{"compound": "Ag₂Ba₅N", "space_group": "No. 69", "method": "r2SCAN+rVV10", "ΔE_hull [meV/atom]": 54, "atomisation energy per atom [eV per atom]": 3.09, "D(EF) [per eV per atom]": 0.71, "unrenormalised electronic heat capacity coefficient [mJ/(mol K²)]": 13.36, "density [g/cm3]": 4.85}
{"compound": "AsBiHg", "space_group": "No. 160", "method": "r2SCAN+rVV10", "ΔE_hull [meV/atom]": 104, "atomisation energy per atom [eV per atom]": 2.04, "D(EF) [per eV per atom]": 0.17, "unrenormalised electronic heat capacity coefficient [mJ/(mol K²)]": 1.20, "density [g/cm3]": 9.11, "formation energy per atom including spin-orbit coupling [eV per atom]": 0.123}
{"compound": "ordered Hf₀.₅Zr₀.₅Cu", "space_group": "No. 123", "method": "r2SCAN meta-GGA", "ΔE_hull [meV/atom]": 54, "atomisation energy per atom [eV per atom]": 5.08, "D(EF) [per eV per atom]": 0.62, "unrenormalised electronic heat capacity coefficient [mJ/(mol K²)]": 2.92, "density [g/cm3]": 9.64, "formation energy per atom including spin-orbit coupling [eV per atom]": -0.122}
{"compound": "As₂LaPtRh", "space_group": "No. 129", "method": "r2SCAN meta-GGA", "ΔE_hull [meV/atom]": 58, "atomisation energy per atom [eV per atom]": 5.20, "D(EF) [per eV per atom]": 0.30, "unrenormalised electronic heat capacity coefficient [mJ/(mol K²)]": 3.55, "density [g/cm3]": 10.12, "formation energy per atom including spin-orbit coupling [eV per atom]": -1.035}
{"compound": "GeMgRh", "space_group": "No. 62", "method": "r2SCAN meta-GGA", "ΔE_hull [meV/atom]": 0.0, "atomisation energy per atom [eV per atom]": 4.28, "D(EF) [per eV per atom]": 0.38, "unrenormalised electronic heat capacity coefficient [mJ/(mol K²)]": 2.70, "density [g/cm3]": 6.81}
{"compound": "ordered MnSe₁.₅S₀.₅", "space_group": "No. 6", "method": "r2SCAN+rVV10", "ΔE_hull [meV/atom]": 4, "atomisation energy per atom [eV per atom]": 3.73, "D(EF) [per eV per atom]": 0.23, "unrenormalised electronic heat capacity coefficient [mJ/(mol K²)]": 1.65, "density [g/cm3]": 5.19}
{"compound": "Fe₂Ni₄Y₃", "space_group": "No. 12", "method": "r2SCAN meta-GGA", "ΔE_hull [meV/atom]": 42, "atomisation energy per atom [eV per atom]": 4.73, "D(EF) [per eV per atom]": 0.66, "unrenormalised electronic heat capacity coefficient [mJ/(mol K²)]": 14.04, "density [g/cm3]": 6.51}
{"compound": "BiCo₂O₆", "space_group": "No. 162", "method": "r2SCAN+U", "ΔE_hull [meV/atom]": 99, "D(EF) [per eV per atom]": 0.58, "unrenormalised electronic heat capacity coefficient [mJ/(mol K²)]": 12.33, "density [g/cm3]": 7.65, "formation energy per atom including spin-orbit coupling [eV per atom]": -0.927}
{"compound": "Pd₁₂VY₃", "space_group": "No. 123", "method": "r2SCAN meta-GGA", "ΔE_hull [meV/atom]": 7, "atomisation energy per atom [eV per atom]": 4.86, "D(EF) [per eV per atom]": 0.38, "unrenormalised electronic heat capacity coefficient [mJ/(mol K²)]": 14.2, "density [g/cm3]": 10.03}
{"compound": "BaCuGe₂Mg", "space_group": "No. 119", "method": "r2SCAN meta-GGA", "ΔE_hull [meV/atom]": 55, "atomisation energy per atom [eV per atom]": 3.50, "D(EF) [per eV per atom]": 0.28, "unrenormalised electronic heat capacity coefficient [mJ/(mol K²)]": 3.30, "density [g/cm3]": 5.55}
{"compound": "IrPtP", "space_group": "F-43m", "method": "r2SCAN meta-GGA", "ΔE_hull [meV/atom]": 131, "atomisation energy per atom [eV per atom]": 5.75, "D(EF) [per eV per atom]": 0.64, "unrenormalised electronic heat capacity coefficient [mJ/(mol K²)]": 4.53, "density [g/cm3]": 15.68, "formation energy per atom including spin-orbit coupling [eV per atom]": -0.328}
{"compound": "Ni6ZnAl5", "space_group": "Cmmm", "method": "r2SCAN meta-GGA", "ΔE_hull [meV/atom]": 1, "atomisation energy per atom [eV per atom]": 4.55, "D(EF) [per eV per atom]": 0.43, "unrenormalised electronic heat capacity coefficient [mJ/(mol K²)]": 12.2, "density [g/cm3]": 6.53}